{"compound": "RhCuAg", "space_group": "P4/nmm, tetragonal", "method": "r2SCAN meta-GGA", "elastic constant C11 [GPa]": 261, "elastic constant C12 [GPa]": 101, "elastic constant C13 [GPa]": 133, "elastic constant C33 [GPa]": 183, "elastic constant C44 [GPa]": 71.6, "elastic constant C66 [GPa]": 62.6}
{"compound": "La2NiPN", "space_group": "P2_1/m, monoclinic", "method": "r2SCAN meta-GGA", "elastic constant C44 [GPa]": 60.9, "elastic constant C55 [GPa]": 34.6, "elastic constant C66 [GPa]": 48.1, "elastic constant C15 [GPa]": 4.9, "elastic constant C25 [GPa]": 2.7, "elastic constant C35 [GPa]": -5.3}
{"compound": "Sr2IrPtSn4", "space_group": "Amm2, orthorhombic", "method": "r2SCAN meta-GGA", "elastic constant C44 [GPa]": 25.4, "elastic constant C55 [GPa]": 25.0, "elastic constant C66 [GPa]": 60.8}
{"compound": "La2IrAl3", "space_group": "R-3m, rhombohedral", "method": "r2SCAN meta-GGA", "elastic constant C11 [GPa]": 155, "elastic constant C12 [GPa]": 59.2, "elastic constant C13 [GPa]": 67.4, "elastic constant C33 [GPa]": 152, "elastic constant C44 [GPa]": 59.5, "elastic constant C14 [GPa]": -3.3}
{"compound": "La8Au2Ga", "space_group": "C2/m, monoclinic", "method": "r2SCAN meta-GGA", "elastic constant C44 [GPa]": 22.8, "elastic constant C55 [GPa]": 11.6, "elastic constant C66 [GPa]": 20.0, "elastic constant C15 [GPa]": -0.8, "elastic constant C25 [GPa]": -4.6, "elastic constant C35 [GPa]": 0.5}
{"compound": "Y2ScRuGa3Ge2", "space_group": "Amm2, orthorhombic", "method": "r2SCAN meta-GGA", "elastic constant C44 [GPa]": 58.8, "elastic constant C55 [GPa]": 79.4, "elastic constant C66 [GPa]": 86.1}
{"compound": "Mn2SiO3(OH)2·H2O", "space_group": "Pca21", "method": "r2SCAN+U+rVV10 and HSE06", "elastic constant C11 [GPa]": 139, "elastic constant C12 [GPa]": 49.2, "elastic constant C13 [GPa]": 69.7, "elastic constant C22 [GPa]": 119, "elastic constant C23 [GPa]": 45.1, "elastic constant C33 [GPa]": 169}
{"compound": "SeF", "space_group": "P1, triclinic", "method": "r2SCAN+rVV10", "elastic constant C24 [GPa]": -1.2, "elastic constant C25 [GPa]": 2.2, "elastic constant C26 [GPa]": -0.3, "elastic constant C34 [GPa]": -3.5, "elastic constant C35 [GPa]": -1.2, "elastic constant C36 [GPa]": 0.1}
{"compound": "Nb3BAs", "space_group": "Cmcm, orthorhombic", "method": "r2SCAN meta-GGA", "elastic constant C44 [GPa]": 89.3, "elastic constant C55 [GPa]": 123, "elastic constant C66 [GPa]": 136}
{"compound": "ZnAu2(CN)8·8H2O", "space_group": "P-1, triclinic", "method": "r2SCAN+rVV10", "elastic constant C24 [GPa]": 1.9, "elastic constant C25 [GPa]": -0.8, "elastic constant C26 [GPa]": 2.2, "elastic constant C34 [GPa]": 0.2, "elastic constant C35 [GPa]": 12.8, "elastic constant C36 [GPa]": 0.2}
{"compound": "CaAg2GeF8", "space_group": "P2/m", "method": "r2SCAN meta-GGA", "elastic constant C11 [GPa]": 27.1, "elastic constant C12 [GPa]": 26.9, "elastic constant C13 [GPa]": 25.1, "elastic constant C22 [GPa]": 103, "elastic constant C23 [GPa]": 32.9, "elastic constant C33 [GPa]": 60.8}
{"compound": "BaMg5Si3", "space_group": "Cmcm, orthorhombic", "method": "r2SCAN meta-GGA", "elastic constant C11 [GPa]": 110, "elastic constant C12 [GPa]": 6.6, "elastic constant C13 [GPa]": 35.8, "elastic constant C22 [GPa]": 118, "elastic constant C23 [GPa]": 24.6, "elastic constant C33 [GPa]": 88.7}
{"compound": "ZrIrPtCu", "space_group": "Pmmm", "method": "r2SCAN meta-GGA", "elastic constant C44 [GPa]": 132, "elastic constant C55 [GPa]": 107, "elastic constant C66 [GPa]": 101}
{"compound": "MgV3O9", "space_group": "C2/c, monoclinic", "method": "r2SCAN meta-GGA", "elastic constant C46 [GPa]": 0.8}
{"compound": "Na3Ga(HPO4)(PO4)(OH)", "space_group": "C2/m, monoclinic", "method": "r2SCAN meta-GGA", "elastic constant C46 [GPa]": -5.2}
{"compound": "Ta3Mn", "space_group": "P4/mmm, tetragonal", "method": "r2SCAN meta-GGA", "elastic constant C11 [GPa]": 346, "elastic constant C12 [GPa]": 179, "elastic constant C13 [GPa]": 165, "elastic constant C33 [GPa]": 290, "elastic constant C44 [GPa]": 96.0, "elastic constant C66 [GPa]": 73.9}
{"compound": "Y2MnRh4Ge3", "space_group": "P-4m2", "method": "r2SCAN meta-GGA", "elastic constant C11 [GPa]": 194, "elastic constant C12 [GPa]": 119, "elastic constant C13 [GPa]": 125, "elastic constant C33 [GPa]": 193, "elastic constant C44 [GPa]": 42.1, "elastic constant C66 [GPa]": 59.1}
{"compound": "MgZn3(CO3)4", "space_group": "R-3, rhombohedral", "method": "r2SCAN meta-GGA", "elastic constant C11 [GPa]": 267, "elastic constant C12 [GPa]": 108, "elastic constant C13 [GPa]": 77.4, "elastic constant C33 [GPa]": 164, "elastic constant C44 [GPa]": 48.0, "elastic constant C14 [GPa]": -11.0}
{"compound": "CaCuZn", "space_group": "Pnma, orthorhombic", "method": "r2SCAN meta-GGA", "elastic constant C44 [GPa]": 32.2, "elastic constant C55 [GPa]": 25.7, "elastic constant C66 [GPa]": 15.9}
{"compound": "NiSnF6", "space_group": "R-3, rhombohedral", "method": "r2SCAN+U", "elastic constant C11 [GPa]": 60.6, "elastic constant C12 [GPa]": -9.0, "elastic constant C13 [GPa]": 28.8, "elastic constant C33 [GPa]": 94.8, "elastic constant C44 [GPa]": 50.3, "elastic constant C14 [GPa]": -22.5}
{"compound": "Y4RuAu", "space_group": "C2/c, monoclinic", "method": "r2SCAN meta-GGA", "elastic constant C11 [GPa]": 90.8, "elastic constant C12 [GPa]": 52.2, "elastic constant C13 [GPa]": 39.9, "elastic constant C22 [GPa]": 97.1, "elastic constant C23 [GPa]": 35.5, "elastic constant C33 [GPa]": 97.9}
{"compound": "TaPdB", "space_group": "Cmcm, orthorhombic", "method": "r2SCAN meta-GGA", "elastic constant C11 [GPa]": 358, "elastic constant C12 [GPa]": 206, "elastic constant C13 [GPa]": 223, "elastic constant C22 [GPa]": 354, "elastic constant C23 [GPa]": 176, "elastic constant C33 [GPa]": 407}
{"compound": "C18H12Dy2O14", "space_group": "P-1, triclinic", "method": "r2SCAN+rVV10", "elastic constant C11 [GPa]": 54.3, "elastic constant C12 [GPa]": 28.9, "elastic constant C13 [GPa]": 31.5, "elastic constant C22 [GPa]": 61.7, "elastic constant C23 [GPa]": 31.2, "elastic constant C33 [GPa]": 97.1}
{"compound": "LaNbN2", "space_group": "Pnma, orthorhombic", "method": "r2SCAN meta-GGA", "elastic constant C11 [GPa]": 405, "elastic constant C12 [GPa]": 126, "elastic constant C13 [GPa]": 119, "elastic constant C22 [GPa]": 272, "elastic constant C23 [GPa]": 127, "elastic constant C33 [GPa]": 363}